Calculated properties

LuScO3 (space group P63cm), at 600 K; r2SCAN meta-GGA; third- to second-order force ratio F_3/F_2 in percent at classical thermal displacements 21; percentage contribution of four-phonon processes to the scattering of heat-carrying phonons 8; percentage contribution of tunneling to thermal conductivity 17
Cs2SnI5Cl (space group I4mm); r²SCAN+rVV10; Cs-site V_zz 1.16 ×10²¹ V/m²; EFG asymmetry (Cs) 0.05; Cs quadrupolar coupling constant C_Q (absolute value) 0.096 MHz; maximum cesium nuclear quadrupole resonance (NQR) frequency 0.021 MHz; Sn-site V_zz 0.122 ×10²¹ V/m²; EFG asymmetry (Sn) 0.00
GaB2N2P (space group I-4m2), -1.2% biaxial strain in the (001) plane; PBEsol+D3; ΔE vs. the undeformed cell 3.881 meV per atom; average in-plane stress (σ_xx + σ_yy)/2 (tensile > 0) -5.023 GPa
La4SiBiTe2 (space group P2/m); r²SCAN+rVV10; wavelength of the dip in reflectivity 620 nm; reflectance at the dip 31 %
ScZr2 (space group C2/m); r2SCAN meta-GGA; ε′(633 nm) -2.0; absorptive part ε_2 of the complex permittivity for 633 nm light 28
FeCuZn2 (space group R-3m); r2SCAN meta-GGA; mean Bader effective charge Q_B of Fe 0.05 e; mean Bader effective charge Q_B of Cu -0.12 e; mean Bader effective charge Q_B of Zn 0.04 e
Na3GdI2Br4 (space group C2); HSE06 hybrid DFT; calculated minimum direct band gap 4.30 eV; bandgap calculated with spin–orbit coupling (SOC) 3.95 eV
RbGaSn2F8 (space group P-1); r²SCAN+rVV10; electron occupation of the 4p subshell per rubidium atom 6.0; band center ε_4p − E_VBM of occupied Rb states -9.21 eV; electron occupation of the 4s subshell per gallium atom 0.4; band center ε_4s − E_VBM of occupied Ga states -7.62 eV; electron occupation of the 4p subshell per gallium atom 0.6; band center ε_4p − E_VBM of occupied Ga states -5.55 eV
CrAl7 (space group Fm-3m); r2SCAN meta-GGA; theoretical density 3.21 g/cm³; energy above the convex hull of competing phases 43 meV per atom; cohesion energy 3.64 eV/atom; electronic DOS g(E_F) 0.39 per eV per atom [experiment: CrAl7 (orthorhombic): density = 3.027 g/cm³ (X-ray)]
Ba2Pt6GaSn (space group C2/m); r2SCAN meta-GGA; wavelength of the dip in reflectivity 740 nm; reflectance at the dip 51 %
cristobalite-like GeSe2 (space group I-42d), arsenic at the selenium position (As(Se)); HSE06 hybrid DFT; spectral width of the emission at T = 300 K (h⁺ capture, initial q = -1) 0.29 eV
HfCoNiGa (space group F-43m); r²SCAN + spin-orbit coupling; spin magnetization 0.42 T
amorphous As21Se79; r²SCAN+rVV10 (remark: a learned potential made the glass; its conductivities tend to be high); minimum thermal conductivity at 300 K (Cahill-Pohl model) 0.24 W m-1 K-1; glass-limit thermal conductivity from Cahill's formula for T ≫ Θ_D 0.24 W m-1 K-1; longitudinal acoustic velocity 2.03 km s⁻¹; shear wave velocity 1.08 km s⁻¹
orthorhombic antiperovskite Ba3GeO (010) grown on cubic Cu3NbS4 (100); r²SCAN+rVV10; shortest interatomic distance across the interface 1.83 angstrom
Ca4Mg3In (space group R-3m); r2SCAN meta-GGA; ε′(633 nm) -7.4; absorptive part ε_2 of the complex permittivity for 633 nm light 14
TlFeOsO6 (space group P312); r²SCAN+U; μ_0M_s 0.34 T; spin polarisation P(E_F) -74 %
SrGa2Si2O8 (space group P21/c), interstitial H; HSE06 hybrid DFT; (+/-) defect level above the top of the valence band 4.53 eV; (+/-) defect level below the bottom of the conduction band 1.44 eV
NbVMn2 (space group P4/mmm); r2SCAN meta-GGA; Nb-site V_zz -0.43 ×10²¹ V/m²; EFG asymmetry (Nb) 0.00; Nb quadrupolar coupling constant C_Q (absolute value) 3.31 MHz; maximum niobium nuclear quadrupole resonance (NQR) frequency 0.552 MHz; V-site V_zz -0.94 ×10²¹ V/m²; EFG asymmetry (V) 0.00
K3Na2SnAs3 (space group Cmce); r²SCAN+rVV10; elastic constant C44 11.9 GPa; elastic constant C55 9.2 GPa; elastic constant C66 20.6 GPa
Ba4Au3Ge (space group Pmm2); r2SCAN meta-GGA; bulk modulus B 34 GPa
trigonal GeO2 (10-10) on top of rhombohedral MnTiO3 (01-12); r²SCAN+rVV10 with HSE06 band edges; E_v(GeO2) - E_v(MnTiO3) -2.81 eV; E_c(GeO2) - E_c(MnTiO3) -0.73 eV
Ba2Bi2O2S3 (space group C2/m); r²SCAN and r²SCAN+rVV10; static dielectric constant ε_0 54
FeCoPd6 (space group P4/mmm), -2.25% biaxial strain in the (001) plane; GGA-PBEsol; a 3.724 angstrom; cell length c 7.854 angstrom; theoretical density 11.49 g/cm³; ⟨d_NN⟩ 2.633 angstrom; d_min(Co–first shell) 2.633 angstrom; longest center-to-vertex distance in the Co coordination polyhedron 2.702 angstrom
Sc3Hf2Sb3 (space group P63/mcm); r2SCAN meta-GGA; mean imaginary dielectric constant ε₂ due to interband transitions at wavelengths of 800 to 2500 nm 28